Simulation summary

Compound & Space group & Case & Theory & Result \\
\hline
SnSO4 & P21/c & - & r2SCAN & B$_0$ 16 GPa \\
K4Na2Si6O15 & C2/c & F on O's site, site 8f at 0.14 0.11 0.62 & r2SCAN with HSE06 band edges & zero-phonon energy for hole capture at a centre of charge -1 4.67 eV; reorganisation energy λ for hole capture by a centre of charge -1 1.96 eV; mean phonon energy E$_{ph}$ for capture of a hole by the -1 charge state 64 meV; HR factor S, lower limit (h⁺ capture, charge state -1) 30.8; classical energy barrier for hole capture by multiphonon emission at charge -1 0.94 eV; luminescence band maximum for radiative capture of a hole by the defect with charge -1 2.72 eV \\
trigonal PoAsBr & P3m1, #156 & - & HSE06+D3(BJ) & ΔH$_f$ -0.3 eV/atom \\
MoRhAl & I4mm & - & PBEsol & resistivity ρ at 300 K 32 micro-ohm cm \\